First-principles data

## TlBa2PbO6 (space group Fm-3m)
DFT-PBEsol results
unit cell volume (Z = 4): 626.0 Å³
volume per atom: 15.65 Å³

## Au2ZrP2 (space group P-3m1, #164)
DFT-r2SCAN results
unit cell volume (5 atoms): 92.12 Å³

## Pb4SiGe3 (space group R3m)
HSEsol results
unit cell volume (hexagonal axes, 24 atoms): 698.0 Å³
volume per atom: 29.08 Å³

## La2GaN2 (space group P21/m, #11)
DFT-r2SCAN results
unit cell volume (Z = 2): 184.1 Å³

## SrYPd2 (space group P4/mmm, #123)
DFT-r2SCAN results
cell volume V: 187.5 Å³
number of formula units Z: 2
volume per atom: 23.44 Å³

## Tm2SnTe (space group I41/amd, #141)
r²SCAN+rVV10 results
volume of the conventional unit cell (Z = 4): 453.4 Å³

## BaIr (space group P63/mmc, #194)
DFT (LDA) results
unit cell volume (4 atoms): 114.1 Å³

## K2BaGeS4 (space group Cmc21, #36)
DFT-PBE results
cell volume V (Z = 4): 915.8 Å³

## Ni5Sn (space group Cmmm, #65)
DFT-PBEsol results
volume of the unit cell (Z = 2): 140.7 Å³
volume per atom: 11.72 Å³

## C3H9ClSi (space group P21/m, #11)
r²SCAN+D3(BJ) results
conventional cell volume: 303.6 Å³
number of atoms in the cell: 28
volume per atom: 10.84 Å³

## hexagonal CuS
DFT-PBE results
cell volume V: 207.2 Å³
number of formula units Z: 6

## MgPt (space group P4/mmm)
DFT-PBEsol results
volume of the conventional unit cell (2 atoms): 30.66 Å³

## PdCu4As (space group F-43m, #216)
r²SCAN-L results
volume of the conventional unit cell: 325.3 Å³
number of atoms in the cell: 24
volume per atom: 13.55 Å³

## WCoSi (space group Ama2)
DFT-r2SCAN results
cell volume V (24 atoms): 287.5 Å³

## Sc3GaN4 (space group C2/m)
DFT-PBEsol results
cell volume: 172.2 Å³
number of formula units Z: 2

## BaTiN2 (space group R3)
DFT-r2SCAN results
cell volume V (hexagonal axes): 703.4 Å³
number of formula units Z: 9